Simulation summary

At the r²SCAN+D3(BJ) level, a neutral H vacancy in H3SBr (space group R3m) (35-atom cell) shows a total spin magnetic moment of the cell of 1 μB and a largest local magnetic moment (spin contribution) of 0.309 μB.
According to BEEF-vdW, Sr incorporated on the Cs sublattice in CsRbTl₂I₄ (space group P2/m, no. 10) (1 in 4) (remark: doubtful: the moment doesn't fit the electron count, so bands are partly filled on this k-mesh) has a total spin magnetic moment of the cell of 0.667 μB and a largest local magnetic moment (spin contribution) of 0.096 μB.